First-principles data

compound  method  remark  vibrational entropy at 300 K [k_B per atom]  zero-point energy [meV/atom]
amorphous Si72Y28 oxynitride with 52% N  r²SCAN+rVV10  a learned potential made the glass  1.71  96.0
amorphous Sn17.5In10.5Ge7O64.9  r²SCAN+rVV10  a learned potential made the glass  2.41  68.9
amorphous Fe73B14Sc13  r2SCAN  a learned potential made the glass  3.30  43.2
amorphous germanium-tellurium-sulfur (16 at.% Ge, 34 at.% Te and 50 at.% S)  r²SCAN+rVV10  a learned potential made the glass  4.57  33.3